Simulation summary

r2SCAN meta-GGA run on CaZnGa2Al (I-4m2), +1.5% biaxial strain in the (001) plane finished: lattice constant a = 4.221 Å, cell parameter along the c axis = 10.97 Å, density = 4.620 g/cm3, average nearest-neighbor distance ⟨dNN⟩ = 2.671 Å, minimum distance from Zn to its nearest neighbors = 2.594 Å, maximum distance from Zn to its first-shell neighbors = 2.594 Å
r2SCAN meta-GGA run on MoO3 (Pc, no. 7) (remark: signs depend on the cell's orientation) finished: second-order nonlinear coefficient d11 = 48.8 pm/V, second-order nonlinear coefficient d33 = -40.6 pm/V, second-order nonlinear coefficient d32 = -32.3 pm/V, second-order nonlinear coefficient d12 = 4.02 pm/V, second-order nonlinear coefficient d31 = -1.40 pm/V, second-order nonlinear coefficient d13 = 1.37 pm/V
HSE06 hybrid DFT run on ordered Cd0.75Hg0.25S0.25Te0.75 (P3m1, no. 156), -1.5% uniaxial deformation along [11-20], cell otherwise fixed finished: computed smallest direct gap = 0.341 eV
a dielectric-dependent hybrid+SOC run on β-AlIn0.25Ga0.75O3/β-AlGaO3 on β-AlIn0.25Ga0.75O3(001) finished: CBO (β-AlGaO3 relative to β-AlIn0.25Ga0.75O3) = 0.399 eV, computed bandgap of β-AlIn0.25Ga0.75O3 = 5.753 eV, computed bandgap of β-AlGaO3 = 6.111 eV